DFT (r2SCAN) run on La4SnGeN [Cmcm] finished: states at the Fermi level per eV per atom of its element (La 5d) = 0.68, states at the Fermi level per eV per atom of its element (La 4f) = 0.074, states at the Fermi level per eV per atom of its element (Sn 5s) = 0.006, states at the Fermi level per eV per atom of its element (Sn 5p) = 0.13, states at the Fermi level per eV per atom of its element (Ge 4s) = 0.007, states at the Fermi level per eV per atom of its element (Ge 4p) = 0.14
DFT (r2SCAN) run on LaPdSiN [P4/nmm], (001) surface, ending in N over La finished: tensile surface stress averaged over directions = 2.7 N/m
r2SCAN+rVV10 run on PbTi3O7 (100) with a La2Hf2O7 (110) overlayer finished: work of separation = 1.33 J/m², shortest distance across = 1.86 Å, interface dipole = -0.30 eV
r2SCAN+rVV10 run on C4H4N2S2 [P21/c] finished: elastic constant (C44) = 6.1 GPa, elastic constant (C55) = 12.2 GPa, elastic constant (C66) = 4.9 GPa, elastic constant (C15) = -2.9 GPa, elastic constant (C25) = 1.2 GPa, elastic constant (C35) = -11.8 GPa
r2SCAN+rVV10 run on MnTiO3 (01-12) with an AlPO4 (10-10) overlayer, fit 2 finished: work of separation = 0.994 J/m², shortest distance across = 1.72 Å, interface dipole = 1.33 eV
DFT (r2SCAN) run on LiTaF6 (lithium hexafluorotantalate) [R-3] finished: volume = 13.3 Å³/atom
hybrid DFT (HSE06) run on Ga2Ge2O7 [C2/c] finished: calculated band gap = 4.79 eV
r2SCAN+rVV10 shifted to the HSE06 gap run on C22H18CuN10O14S4 [P-1] finished: refractive index at 589 nm (at 46° from a) = 1.67, refractive index at 589 nm (at 42° from b) = 2.09, refractive index at 589 nm (at 41° from c) = 2.13
SOGGA11 run on Cu2ZrP2 [P-3m1] finished: lowest optical phonon at the zone centre (negative if imaginary) = 111.5 cm⁻¹
GW (G0W0 from r2SCAN) run on Y2S3 [Pnma] finished: calculated band gap = 1.83 eV; vs experiment: Y2S3 (monoclinic, P21/m): band gap = 2.58 eV
DFT (r2SCAN) run on Sc2AuGa2 [P4/mbm], (2 0 1) surface plane, terminated by Ga over Sc finished: tensile surface stress averaged over directions = 0.6 N/m
SCAN run on Si5Ge4Sn [Imm2], P = 6 GPa (remark: doubtful: the gap is so narrow that the bands may be crossed or inverted) finished: calculated band gap = 0.11 eV
r2SCAN+U run on Cu3CoO6 [Cmmm] finished: permittivity at 633 nm (ε1) = 5.0, permittivity at 633 nm (ε2) = 15
r2SCAN+rVV10 run on Ca(SCN)2·4H2O [P3221] finished: vibrational free energy (50 K) = 174 meV/atom, vibrational free energy (100 K) = 172 meV/atom, vibrational free energy (200 K) = 164 meV/atom, vibrational free energy (298 K) = 149 meV/atom, vibrational free energy (600 K) = 75 meV/atom, vibrational free energy (1000 K) = -67 meV/atom
r2SCAN+rVV10 run on B5AsN4 [P-3m1] finished: volume = 10.4 Å³/atom
DFT (r2SCAN) run on BaSr5Ca2 [Pbam] (remark: metallic, and in good metals electrons carry most of the heat) finished: bulk over shear modulus = 2.16, longitudinal sound speed = 2.79 km/s, transverse sound speed = 1.49 km/s, mean sound speed = 1.67 km/s, Debye temperature = 131 K, minimum lattice thermal conductivity = 0.22 W/(m K)
DFT (r2SCAN) run on CaCd2Zn3 [Cmmm], neutral Zn vacancy, in the zinc-rich limit finished: defect formation energy = 0.58 eV
DFT (r2SCAN) run on NaGeNbO5 [P21/c], at a temperature of 600 K finished: frequency below which heat is carried in 100 nm grains (50%) = 63 cm-1, frequency below which heat is carried in 100 nm grains (90%) = 413 cm-1
r2SCAN + SOC run on IrI3 (iridium(III) iodide) [R-3] finished: valence spin splitting = 0.00 meV, valence spin splitting coefficient α = 0.00 eV Å, conduction spin splitting = 0.00 meV, conduction spin splitting coefficient α = 0.00 eV Å
HSE06 + SOC run on BiAlO3 [Pcca], conduction-band electrons finished: Seebeck coefficient at 300 K (doping 1e+18 per cm³) = -382 μV/K, Seebeck coefficient at 300 K (doping 1e+19 per cm³) = -193 μV/K, Seebeck coefficient at 300 K (doping 1e+20 per cm³) = -59 μV/K
DFT (r2SCAN) run on Ba4Zn [I4/mmm] finished: resistivity times mean free path along worst axis = 68.0 ×10⁻¹⁶ Ω m²
r2SCAN+U run on MgFeV(P2O7)2 [P1], at 300 K finished: lattice thermal conductivity within one 100 nm grain (a) = 2.7 W/(m K), lattice thermal conductivity within one 100 nm grain (b) = 2.2 W/(m K), lattice thermal conductivity within one 100 nm grain (c) = 2.0 W/(m K)
PET-OMat-S (machine-learned potential) run on Zn2AlBiO6 [R3], -1% biaxial strain in the (11-20) plane finished: energy relative to the unstrained cell = 1.674 meV/atom, mean in-plane stress, positive in tension = -2.408 GPa
DFT (r2SCAN) run on Ca2NiRhGe2 [P-4m2] finished: site moments (Ni) = 0.49 μB, site moments (Rh) = 0.26 μB
hybrid DFT (HSE06) run on Fe2PoCl8 [C2/m] finished: calculated band gap = 2.40 eV
vdW-DF3-opt2 run on C40 niobium disilicide finished: net moment = 0.00 μB/atom
r2SCAN+rVV10 run on (NH4)2SrFe(CN)6 [P21/c] finished: mean Bader basin volume (Sr) = 18.1 Å³, mean Bader basin volume (Fe) = 7.8 Å³, mean Bader basin volume (C) = 10.8 Å³, mean Bader basin volume (N) = 21.6 Å³, mean Bader basin volume (H) = 2.9 Å³
r2SCAN + SOC run on InV3O9 [C2/c], p-type conduction (remark: The holes are so heavy that they may hop rather than move in bands, which the calculation assumes) finished: Seebeck coefficient at 600 K (doping 1e+18 per cm³) = 806 μV/K, Seebeck coefficient at 600 K (doping 1e+19 per cm³) = 608 μV/K, Seebeck coefficient at 600 K (doping 1e+20 per cm³) = 409 μV/K, Seebeck coefficient at 600 K (doping 1e+21 per cm³) = 213 μV/K
hybrid DFT (HSE06) run on F-43m CdS(110) on Fd-3m Ge(110), fit 3 (remark: this method missed its lab check) finished: valence offset (film less substrate) = -2.12 eV, conduction offset (film less substrate) = -0.72 eV; vs experiment: the interface of Ge with CdS: valence band offset = 1.75 eV (in size, amorphous Ge on cleaved CdS, photoemission), conduction band offset = 0 eV (in size, amorphous Ge on cleaved CdS, photoemission)
r2SCAN+U run on CsGdFeO3 [P21/m] finished: nearest neighbours (Fe–O) = 1.96 Å, nearest neighbours (Gd–O) = 2.32 Å, nearest neighbours (Cs–O) = 3.18 Å
r2SCAN+rVV10 with HSE06 band edges run on R-3 CaSnO3(0001) on P42/mnm TiO2(101) finished: valence offset (film less substrate) = 1.72 eV, conduction offset (film less substrate) = 3.15 eV
r2SCAN+rVV10 run on Cs2TlSb [P21/m] finished: energy of formation = -0.47 eV/atom